DFT results

Al3Ga3PAs5 (R3) was studied in PET-OMat-S (machine-learned potential), where its cell volume V (hexagonal axes) equals 834.0 Å³ and its number of formula units Z equals 3.
YFeB<sub>4</sub> (Pbam, No. 55) was studied in r²SCAN, where its conventional cell volume equals 229.7 Å³ and its number of atoms in the cell equals 24.
Y3Ni4P4 (Immm) was studied in r²SCAN, where its unit-cell volume equals 339.7 Å³ and its number of formula units Z equals 2.
Within PBEsol, Tl2CsScF6 (I4/m) is found to have a volume of the conventional unit cell (Z = 2) of 396.6 Å³ and a volume per atom of 19.83 Å³.
NaAgAl<sub>2</sub>S<sub>4</sub> (Pc, No. 7) was studied in HSEsol, where its unit-cell volume equals 347.8 Å³ and its number of formula units Z equals 2.
MgBe4Se5 (I-4) was studied in r2SCAN+rVV10, where its cell volume V equals 372.6 Å³ and its number of atoms in the cell equals 20.
HgSn6As2 (Fd-3m) was studied in r²SCAN, where its conventional cell volume equals 4895 Å³, its number of atoms in the cell equals 144 and its volume per atom equals 33.99 Å³.
Within BLYP, MnSe (P6<sub>3</sub>/mmc, No. 194) is found to have a cell volume V of 82.24 Å³ and a number of atoms in the cell of 4.
Within HSE06, InAl7N5AsP2 (Pm) is found to have a unit cell volume of 230.9 Å³ and a number of formula units Z of 1.
ScInSeTe2 (R3m) was studied in r2SCAN+D3(BJ), where its cell volume (hexagonal axes, Z = 3) equals 430.9 Å³.
Within r²SCAN, MoCrB<sub>2</sub> (I4<sub>1</sub>md, No. 109) is found to have a volume of the unit cell of 150.6 Å³ and a number of formula units Z of 4.
Within rigid-ion Morse (force field), SrTiO<sub>3</sub> (P4mm, No. 99) (remark: doubtful) is found to have a cell volume V (Z = 1) of 60.36 Å³ and a volume per atom of 12.07 Å³.
B<sub>2</sub>NAs (Pmn2<sub>1</sub>, No. 31) was studied in HSEsol, where its unit cell volume equals 74.17 Å³ and its number of atoms in the cell equals 8.
Within r²SCAN, Ag<sub>16</sub>Cd<sub>8</sub>IrSi<sub>7</sub>O<sub>32</sub> (P1, No. 1) is found to have a unit cell volume (Z = 1) of 874.2 Å³.
CdHgZnS<sub>3</sub> (P3m1, No. 156) was studied in PBEsol, where its unit cell volume (Z = 1) equals 138.3 Å³ and its volume per atom equals 23.04 Å³.
MgNiPt<sub>5</sub>Au<sub>3</sub> (Pmm2, No. 25) was studied in r²SCAN, where its volume of the unit cell (Z = 2) equals 310.2 Å³.
Within rVV10, ordered VSe<sub>1.25</sub>S<sub>0.75</sub> (Cm, No. 8) is found to have a volume of the unit cell (24 atoms) of 480.2 Å³ and a volume per atom of 20.01 Å³.
Within r²SCAN, Co<sub>6</sub>ZnGaSi<sub>4</sub> (P6/mmm, No. 191) (remark: doubtful) is found to have a unit cell volume of 152.5 Å³, a number of atoms in the cell of 12 and a volume per atom of 12.71 Å³.
Within r²SCAN, MgMnAuTe<sub>6</sub> (Pca2<sub>1</sub>, No. 29) is found to have a volume of the conventional unit cell of 1026 Å³ and a number of atoms in the cell of 36.
SrTiF<sub>6</sub> (R-3m, No. 166) was studied in PBE0, where its conventional cell volume (hexagonal axes, Z = 3) equals 316.6 Å³ and its volume per atom equals 13.19 Å³.
Within r²SCAN, HoCuAs<sub>2</sub> (P4/nmm, No. 129) is found to have a volume of the conventional unit cell of 148.0 Å³ and a number of formula units Z of 2.
Within PBEsol, TaAl (P4/mmm) is found to have a unit cell volume of 32.83 Å³ and a number of formula units Z of 1.
CsLi<sub>3</sub>Hg<sub>2</sub>S<sub>4</sub> (I-4m2, No. 119) was studied in r²SCAN, where its cell volume V equals 462.0 Å³ and its number of atoms in the cell equals 20.
Within HSE06, Cs<sub>3</sub>KLi<sub>2</sub>P<sub>2</sub> (Pm, No. 6) is found to have a unit cell volume of 270.6 Å³ and a number of atoms in the cell of 8.